DFT results

monoclinic PuCuGeTe3 [P2_1/m, no. 11] / r²SCAN+rVV10 / magnetic moment per atom: 0.00 Bohr magnetons per atom
orthorhombic Co3La2 [Cmce, no. 64] / r²SCAN / magnetic moment per atom: 0.00 Bohr magnetons per atom
tetragonal MnK2GeTe4 [I-42m, no. 121] / r²SCAN+rVV10 / magnetic moment per atom: 0.00 Bohr magnetons per atom
MgIn3SnP5 [C2221] / r²SCAN+rVV10 / magnetic moment per atom: 0.00 Bohr magnetons per atom
NdHI2 [R3m] / HSE06+D3(BJ) (remark: not the ground state) / magnetic moment per atom: 0.75 Bohr magnetons per atom
orthorhombic LiMgSO4F [Imma, no. 74] / r²SCAN+U / magnetic moment per atom: 0.00 Bohr magnetons per atom
CrRh4RuAl2 [P4/mmm] / BEEF-vdW / magnetic moment per atom: 0.32 Bohr magnetons per atom
triclinic CrIn2SrBr6 [P-1, no. 2] / r²SCAN+U+rVV10 / magnetic moment per atom: 0.40 Bohr magnetons per atom